First-principles data

Crystal & Symmetry & Method & Longitudinal speed of sound in a polycrystal [km/s] & Transverse speed of sound in a polycrystal [km/s] & Elastic Debye temperature [K] \\
\hline
Cu$_{4}$TiMg & F$\bar{4}$3m & SevenNet-l3i5 (machine-learned potential) & 5.242 & 2.638 & 366.7 \\
Al$_{6}$Mn$_{5}$ & Immm & r²SCAN & 6.580 & 4.044 & 549.0 \\
AlInPSb & Cm & SevenNet-l3i5 (machine-learned potential) & 4.475 & 2.388 & 261.8 \\
Sr2AgAu3Al6 & P-6m2 & HSE06 & 4.481 & 2.568 & 312.5 \\